Computed values

compound  space group  functional  remark  result
P6/mmm YSi2(11-20) on Pnma SnSe(100)  -  r²SCAN+rVV10 with HSE06 band edges  this method failed a lab check: a barrier's change between two metals on one substrate  electron barrier 0.181 eV; hole barrier 0.801 eV
YPdZnGe2  I-4m2  r2SCAN  -  shear modulus 49.8 GPa; Young's modulus 130 GPa; Poisson ratio 0.30; density 7.50 g/cm³; hydrostatic bulk modulus 108 GPa; universal anisotropy index 0.11